Calculated properties

| formula | symmetry | theory | result |
|---|---|---|---|
| TaNi4Pt | F-43m | r2SCAN | log moment slope with log volume 3.21; hydrostatic bulk modulus 259 GPa |
| zinc-blende BeTe(110) deposited on tetragonal CuGaSe2(110) | - | r²SCAN+rVV10 | work of separation 1.17 J/m²; shortest distance across 2.20 Å; interface dipole -0.06 eV |
| SnIn3Pt2Sr2 | Cm | r2SCAN | elastic constant (C44) 57.5 GPa; elastic constant (C55) 30.0 GPa; elastic constant (C66) 28.5 GPa; elastic constant (C15) -0.2 GPa; elastic constant (C25) 1.6 GPa; elastic constant (C35) -1.2 GPa |
| WMo2Al | P42/mmc | r2SCAN | bulk modulus 247 GPa |